Si-La-O glass (cation ratio Si:La = 58:42) / DFT (r2SCAN) (remark: a learned potential made the glass) / energy of formation -3.285 eV per atom
Ta₁₂.₈Si₁₂.₁La₉.₇O₅₅N₁₀.₅ glass / DFT (r2SCAN) (remark: a learned potential made the glass) / energy of formation -2.837 eV per atom
gallium-germanium-antimony-selenium glass (5 at.% Ga, 8 at.% Ge, 9 at.% Sb and 78 at.% Se) / r²SCAN+D3 (remark: a learned potential made the glass) / energy of formation -0.118 eV per atom
Si₂₀.₅Al₁₅.₈Ti₂.₃O₄₅.₄N₁₆ glass / DFT (r2SCAN) (remark: a learned potential made the glass) / energy of formation -2.444 eV per atom
germanium-silicon-sulfur glass (37 at.% Ge, 10 at.% Si and 53 at.% S) / r²SCAN+D3 (remark: a learned potential made the glass) / energy of formation -0.305 eV per atom
germanium-arsenic-tellurium glass (10 at.% Ge, 12 at.% As and 78 at.% Te) / r²SCAN+D3 (remark: a learned potential made the glass) / energy of formation 0.096 eV per atom
amorphous Al45Si39Sc16 oxide / DFT (r2SCAN) (remark: a learned potential made the glass) / energy of formation -3.110 eV per atom
amorphous Si82Ta18 oxynitride with 36% N / DFT (r2SCAN) (remark: a learned potential made the glass) / energy of formation -2.111 eV per atom
germanium-silicon-antimony-tellurium-selenium glass (21 at.% Ge, 12 at.% Si, 19 at.% Sb, 38.4 at.% Te and 9.6 at.% Se) / r²SCAN+D3 (remark: a learned potential made the glass) / energy of formation 0.005 eV per atom
germanium-tellurium-sulfur glass (24 at.% Ge, 14.4 at.% Te and 61.6 at.% S) / r²SCAN+D3 (remark: a learned potential made the glass) / energy of formation -0.175 eV per atom